First-principles data

Fe$_9$Zr$_2$Sc (R$\bar{3}$m, rhombohedral) was studied in r2SCAN, where its principal EFG component V$_{zz}$ at the Sc site equals 2.64 ×10²¹ V/m², its electric field gradient asymmetry η at the scandium nucleus equals 0.00, its magnitude of C$_Q$(Sc) equals 14.0 MHz, its position of the highest-frequency peak in the scandium NQR spectrum equals 3.01 MHz, its principal EFG component V$_{zz}$ at the Zr site equals 1.90 ×10²¹ V/m² and its electric field gradient asymmetry η at the zirconium nucleus equals 0.00. NbCeGe$_3$ (P6$_3$/mmc, hexagonal) was studied in r2SCAN, where its principal EFG component V$_{zz}$ at the Nb site equals -5.67 ×10²¹ V/m², its electric field gradient asymmetry η at the niobium nucleus equals 0.00, its magnitude of C$_Q$(Nb) equals 43.9 MHz, its position of the highest-frequency peak in the niobium NQR spectrum equals 7.31 MHz, its principal EFG component V$_{zz}$ at the Ge site equals 4.04 ×10²¹ V/m² and its electric field gradient asymmetry η at the germanium nucleus equals 0.25.